Computed values

* WTa3 (Cmmm): PET-MAD-S 1.6 (machine-learned potential) volume of the unit cell 139.9 Å³, number of atoms in the cell 8
* AgZn2BO4 (I222): GGA-PBEsol unit cell volume (16 atoms) 165.9 Å³
* Cd3HgS4 (P3m1): r²SCAN cell volume V 205.2 Å³, number of formula units Z 1, volume per atom 25.65 Å³
* Mo2CF2 (P-3m1): r2SCAN+D4 unit cell volume 59.65 Å³, number of formula units Z 1
* LaAlO3 (Imma): GGA-PBE volume of the unit cell (Z = 4) 222.9 Å³, volume per atom 11.14 Å³
* SnPd6La2 (No. 164): r2SCAN+D3(BJ)-ATM cell volume 178.1 Å³, number of formula units Z 1, volume per atom 19.79 Å³
* TaNbO4 (Cmmm): PET-OMat-S (machine-learned potential) cell volume 146.0 Å³, number of atoms in the cell 12
* W3Ta2N5 (No. 187): GGA-PBEsol cell volume 102.8 Å³, number of atoms in the cell 10
* CsSnBr3 (cesium tin bromide) (No. 36): r2SCAN+rVV10 volume of the unit cell (20 atoms) 773.2 Å³
* LiCdIn2P3 (I-4m2): r²SCAN cell volume V (Z = 2) 319.1 Å³
* Cu5Ni (No. 123): GGA-PBEsol cell volume 66.56 Å³, number of atoms in the cell 6, volume per atom 11.09 Å³
* EuCs2H4 (No. 139): r2SCAN+rVV10 cell volume V 345.7 Å³, number of atoms in the cell 14